Na2SrMnBr6 (R3) was studied in r2SCAN+U+rVV10, where its site-projected magnetic moment of Mn equals 4.58 μ_B.